{"formula": "NaTi2Se2S", "sg": "No. 164", "xc": "DFT (r2SCAN)", "unit cell volume [Å³]": 113.6, "number of atoms in the cell": 6}